Within DFT-PBEsol, VGeO4 [Pmmm] is found to have a unit cell volume (12 atoms) of 114.9 Å³.
Within DFT-r2SCAN, Zn3PdRh2 [P4/mmm] is found to have a unit cell volume of 80.87 Å³, a number of formula units Z of 1 and a volume per atom of 13.48 Å³.
Mg3HgS2Te2 [P3m1] was studied in DFT-PBEsol, where its unit cell volume equals 223.7 Å³, its number of formula units Z equals 1 and its volume per atom equals 27.96 Å³.
BeAu5VSb3 [Pmm2] was studied in r²SCAN+rVV10, where its unit cell volume (Z = 8) equals 1558 Å³ and its volume per atom equals 19.48 Å³.
AgCuCdGeSe2S2 [C2] was studied in PBE0-1/3, where its unit cell volume equals 368.2 Å³ and its number of atoms in the cell equals 16.
Ag6SbAsS6 [R3] was studied in DFT-r2SCAN, where its unit cell volume (hexagonal axes) equals 936.6 Å³ and its number of atoms in the cell equals 42.
SnCdS3 [Pnma] was studied in vdW-DF2, where its unit cell volume (20 atoms) equals 491.9 Å³ and its volume per atom equals 24.59 Å³.
MnTl2Cl6 [Fm-3m] was studied in r²SCAN+U+rVV10, where its unit cell volume (Z = 4) equals 892.4 Å³.